Computed values

Task: estimate the r²SCAN+D3 result for hexagonal NbCo₃ (space group P6₃mc).
Answer: magnetic moment 4.70 μB/formula unit

Task: estimate the GGA-PBE result for tetragonal Mn₃PdN (space group P-4m2).
Answer: magnetic moment 0.00 μB/formula unit

Task: estimate the r²SCAN+rVV10 result for monoclinic NaSn₂Br₅ (space group P2₁/m).
Answer: magnetic moment 0.00 μB/formula unit

Q: What does r²SCAN give for IrAg3N (space group Pm-3m) (remark: doubtful; another spin order may be lower)?
A: The magnetic moment is 0.70 μB/formula unit.

Q: What does SCAN give for cubic ScRh₃C (space group Pm-3m)?
A: The magnetic moment is 0.00 μB/formula unit.

Q: What does HSEsol give for tetragonal Al₃₂Sn₁₅Te₁₆Se (space group P-4)?
A: The magnetic moment is 0.00 μB/formula unit.

Q: What does PBEsol+SOC give for FePt2Co (space group Pmmm) (remark: another spin order may be lower)?
A: The magnetic moment is 5.43 μB/formula unit.

Task: estimate the HSE06+D3 result for RbAgCdTe2 (space group Cccm).
Answer: magnetic moment 0.00 μB/formula unit

Task: estimate the r²SCAN result for hexagonal Ca₂La₃Si₃O₁₃ (space group P6₃/m).
Answer: magnetic moment 1.00 μB/formula unit

Task: estimate the r²SCAN result for Ru5Ir3B4 (space group P-6m2).
Answer: magnetic moment 0.00 μB/formula unit

Q: What does GGA-PBEsol give for hexagonal TiCo₇ (space group P-6m2) (remark: doubtful)?
A: The magnetic moment is 8.21 μB/formula unit.

Q: What does r²SCAN give for tetragonal Ti₅Co₄Ir (space group P4/mmm)?
A: The magnetic moment is 0.00 μB/formula unit.

Q: What does r²SCAN+U give for monoclinic lithium iron(III) oxide (LiFeO₂) (space group C2/m)?
A: The magnetic moment is 0.00 μB/formula unit.

Q: What does r²SCAN+U give for triclinic Ni₁₁Ge₂O₁₆ (space group P-1) (remark: the magnetic order is undecided)?
A: The magnetic moment is 12.00 μB/formula unit.

Q: What does r²SCAN give for cubic HfCoPtIn (space group F-43m)?
A: The magnetic moment is 0.00 μB/formula unit.

Q: What does r²SCAN give for monoclinic Nb₂InSn (space group C2/m)?
A: The magnetic moment is 0.00 μB/formula unit.

Task: estimate the r²SCANh result for Cd2GaNbO6 (space group P21/c).
Answer: magnetic moment 0.00 μB/formula unit

Q: What does GGA-PBE give for TaNb2TiCo8 (space group P3m1) (remark: another spin order may be lower)?
A: The magnetic moment is 4.12 μB/formula unit.

Task: estimate the revTPSS result for Mn3Fe3Sn2 (space group P-6m2) (remark: another spin order may be lower).
Answer: magnetic moment 11.45 μB/formula unit

Q: What does GGA-PBEsol give for monoclinic Fe₂Co₂Al₇ (space group C2/m)?
A: The magnetic moment is 1.93 μB/formula unit.

Q: What does HSEsol give for monoclinic Hg₃SeS₂ (space group Cc)?
A: The magnetic moment is 0.00 μB/formula unit.

Q: What does r²SCAN give for tetragonal Sc₂FeAl₄Si₂ (space group I4/mmm)?
A: The magnetic moment is 0.00 μB/formula unit.

Q: What does PBE+U give for orthorhombic Mn₂WO₆ (space group Cmce) (remark: another spin order may be lower)?
A: The magnetic moment is 8.00 μB/formula unit.

Task: estimate the r²SCAN+U result for monoclinic SrFe₂F₆ (space group C2/m).
Answer: magnetic moment 0.00 μB/formula unit